tetragonal ZnGa [P4/mmm]
functional: DFT (r2SCAN)
formation energy: 0.10 eV atom⁻¹

rhombohedral Ag₂RuBr₆ [R3̄]
functional: DFT (r2SCAN)
remark: doubtful: it includes the strain energy of another functional's geometry
formation energy: -0.54 eV atom⁻¹

monoclinic Na₂NdP₅O₁₅ [Cc]
functional: DFT (r2SCAN)
formation energy: -2.56 eV atom⁻¹

monoclinic LiCa₂PaTe₄ [P2/m]
functional: r2SCAN+rVV10
formation energy: -1.44 eV atom⁻¹

Mg2TaPd3 [P4/mmm]
functional: hybrid DFT (HSE06)
formation energy: -0.66 eV atom⁻¹

cubic K₃ReH₆ [Fm3̄m]
functional: DFT (r2SCAN)
formation energy: -0.14 eV atom⁻¹

cubic Nb₄Fe₂C [Fd3̄m]
functional: DFT (r2SCAN)
formation energy: -0.24 eV atom⁻¹

orthorhombic LaTeCl [Pnma]
functional: HSE06+D3
formation energy: -2.34 eV atom⁻¹